| Crystal | Symmetry | Method | Bader partial charge averaged over La sites [e] | Bader partial charge averaged over Au sites [e] | Bader partial charge averaged over Al sites [e] |
|---|---|---|---|---|---|
| LaAu8Al2 | P-1 | r2SCAN | 1.73 | -0.70 | 1.93 |